First-principles data

According to PBEsol, Mo$_3$Ti$_3$C$_4$N$_2$ [P4mm] has a unit cell volume (Z = 1) of 118.1 Å³ and a volume per atom of 9.843 Å³.
According to r²SCAN+U, FeF4 [P42/mnm] has a unit cell volume of 256.0 Å³ and a number of atoms in the cell of 20.
According to optB86b-vdW, PbBiTe3 [R3m] has a unit cell volume (hexagonal axes, 15 atoms) of 511.6 Å³ and a volume per atom of 34.11 Å³.
According to r2SCAN, Mg$_3$N$_2$ [R$\bar{3}$c] has a cell volume (hexagonal axes, 30 atoms) of 357.0 Å³.
According to r2SCAN, Pb$_4$GeTe$_5$ [R3m] has a unit cell volume (hexagonal axes, 30 atoms) of 1003 Å³.
According to r²SCAN+rVV10+SOC, PbNa$_2$GeS$_4$ [I$\bar{4}$2m] has a volume of the conventional unit cell of 379.0 Å³ and a number of atoms in the cell of 16.
According to PBEsol, CuIrRu [P4/nmm] has a conventional cell volume of 77.99 Å³ and a number of atoms in the cell of 6.
At the HISS level, Cu$_2$LuMg [Fm$\bar{3}$m] shows a cell volume V of 287.2 Å³, a number of atoms in the cell of 16 and a volume per atom of 17.95 Å³.
According to PBE, breithauptite (NiSb) [P63/mmc] has a conventional cell volume of 70.27 Å³, a number of formula units Z of 2 and a volume per atom of 17.57 Å³.
At the PBEsol level, Zr$_5$Sb$_3$S [P6$_3$/mcm] shows a conventional cell volume of 365.8 Å³, a number of formula units Z of 2 and a volume per atom of 20.32 Å³.
At the r2SCAN level, Pd$_2$CoGe$_7$Sb [P1] shows a volume of the unit cell (Z = 1) of 201.5 Å³.
According to MS2, Al$_3$GaAs$_3$Sb [P3m1] has a cell volume V of 195.7 Å³ and a number of formula units Z of 1.